triclinic Y₄MgV₃O₁₂ in #2 by r2SCAN+U → vibrational entropy (50 K) 16 J/(mol K), vibrational entropy (100 K) 72 J/(mol K), vibrational entropy (200 K) 222 J/(mol K), vibrational entropy (298 K) 358 J/(mol K), vibrational entropy (600 K) 660 J/(mol K), vibrational entropy (1000 K) 904 J/(mol K)
orthorhombic Cs₂CrO₄ in #62 by DFT (r2SCAN) → vibrational entropy (50 K) 45.5 J/(mol K), vibrational entropy (100 K) 100.8 J/(mol K), vibrational entropy (200 K) 175.7 J/(mol K), vibrational entropy (298 K) 227.5 J/(mol K), vibrational entropy (600 K) 332.5 J/(mol K), vibrational entropy (1000 K) 417.2 J/(mol K); vs measured: standard entropy 228.6 J/(mol K) (298 K)
tetragonal Ba₂Ca₂As₂O in #139 by r2SCAN+rVV10 → vibrational entropy (50 K) 31.5 J/(mol K), vibrational entropy (100 K) 93.8 J/(mol K), vibrational entropy (200 K) 189.0 J/(mol K), vibrational entropy (298 K) 252.0 J/(mol K), vibrational entropy (600 K) 370.3 J/(mol K), vibrational entropy (1000 K) 458.5 J/(mol K)
trigonal Ho₂O₂Se in #164 by DFT (r2SCAN) → vibrational entropy (50 K) 11.0 J/(mol K), vibrational entropy (100 K) 40.0 J/(mol K), vibrational entropy (200 K) 93.5 J/(mol K), vibrational entropy (298 K) 133.5 J/(mol K), vibrational entropy (600 K) 213.5 J/(mol K), vibrational entropy (1000 K) 276.0 J/(mol K)
monoclinic In₆S₇ in #11 by DFT (r2SCAN) → vibrational entropy (50 K) 73 J/(mol K), vibrational entropy (100 K) 181 J/(mol K), vibrational entropy (200 K) 352 J/(mol K), vibrational entropy (298 K) 469 J/(mol K), vibrational entropy (600 K) 688 J/(mol K), vibrational entropy (1000 K) 852 J/(mol K)
rhombohedral Eu₃As₂S₈ in #167 by r2SCAN+rVV10 → vibrational entropy (50 K) 70 J/(mol K), vibrational entropy (100 K) 176 J/(mol K), vibrational entropy (200 K) 339 J/(mol K), vibrational entropy (298 K) 454 J/(mol K), vibrational entropy (600 K) 670 J/(mol K), vibrational entropy (1000 K) 833 J/(mol K)
rhombohedral Ag₃NSeO₃ in #161 by DFT (r2SCAN) → vibrational entropy (50 K) 49.6 J/(mol K), vibrational entropy (100 K) 107.2 J/(mol K), vibrational entropy (200 K) 189.6 J/(mol K), vibrational entropy (298 K) 249.6 J/(mol K), vibrational entropy (600 K) 372.8 J/(mol K), vibrational entropy (1000 K) 470.4 J/(mol K)
rhombohedral RbRa₂Ni₂F₉ in #160 by r2SCAN+U → vibrational entropy (50 K) 45 J/(mol K), vibrational entropy (100 K) 137 J/(mol K), vibrational entropy (200 K) 301 J/(mol K), vibrational entropy (298 K) 420 J/(mol K), vibrational entropy (600 K) 650 J/(mol K), vibrational entropy (1000 K) 825 J/(mol K)
Pr(HCO2)3 in R3m by DFT (r2SCAN) → vibrational entropy (50 K) 14 J/(mol K), vibrational entropy (100 K) 57 J/(mol K), vibrational entropy (200 K) 144 J/(mol K), vibrational entropy (298 K) 209 J/(mol K), vibrational entropy (600 K) 351 J/(mol K), vibrational entropy (1000 K) 481 J/(mol K)
Pt6Si5 in P21/m by DFT (r2SCAN) → vibrational entropy (50 K) 44 J/(mol K), vibrational entropy (100 K) 125 J/(mol K), vibrational entropy (200 K) 257 J/(mol K), vibrational entropy (298 K) 352 J/(mol K), vibrational entropy (600 K) 534 J/(mol K), vibrational entropy (1000 K) 671 J/(mol K)
orthorhombic CrAsS₃ in #62 by r2SCAN+rVV10 → vibrational entropy (50 K) 12.0 J/(mol K), vibrational entropy (100 K) 38.5 J/(mol K), vibrational entropy (200 K) 92.5 J/(mol K), vibrational entropy (298 K) 134.0 J/(mol K), vibrational entropy (600 K) 216.0 J/(mol K), vibrational entropy (1000 K) 278.5 J/(mol K)
rhombohedral ordered CaTe₀.₅Se₀.₅ in #166 by r2SCAN+rVV10 → vibrational entropy (50 K) 8.4 J/(mol K), vibrational entropy (100 K) 27.0 J/(mol K), vibrational entropy (200 K) 55.8 J/(mol K), vibrational entropy (298 K) 74.4 J/(mol K), vibrational entropy (600 K) 108.6 J/(mol K), vibrational entropy (1000 K) 133.8 J/(mol K)
rhombohedral InAl₃(BO₃)₄ in #155 by DFT (r2SCAN) → vibrational entropy (50 K) 6 J/(mol K), vibrational entropy (100 K) 36 J/(mol K), vibrational entropy (200 K) 130 J/(mol K), vibrational entropy (298 K) 228 J/(mol K), vibrational entropy (600 K) 476 J/(mol K), vibrational entropy (1000 K) 700 J/(mol K)
monoclinic NiZr₂S₄ in #8 by DFT (r2SCAN) → vibrational entropy (50 K) 11.9 J/(mol K), vibrational entropy (100 K) 49.7 J/(mol K), vibrational entropy (200 K) 127.4 J/(mol K), vibrational entropy (298 K) 186.9 J/(mol K), vibrational entropy (600 K) 301.7 J/(mol K), vibrational entropy (1000 K) 389.2 J/(mol K)
monoclinic Ba₂ZnGeO in #11 by r2SCAN+rVV10 → vibrational entropy (50 K) 30.5 J/(mol K), vibrational entropy (100 K) 80.5 J/(mol K), vibrational entropy (200 K) 151.5 J/(mol K), vibrational entropy (298 K) 198.0 J/(mol K), vibrational entropy (600 K) 283.0 J/(mol K), vibrational entropy (1000 K) 346.0 J/(mol K)
monoclinic Sr₂DySbO₆ in #14 by DFT (r2SCAN) → vibrational entropy (50 K) 17 J/(mol K), vibrational entropy (100 K) 65 J/(mol K), vibrational entropy (200 K) 158 J/(mol K), vibrational entropy (298 K) 232 J/(mol K), vibrational entropy (600 K) 387 J/(mol K), vibrational entropy (1000 K) 509 J/(mol K)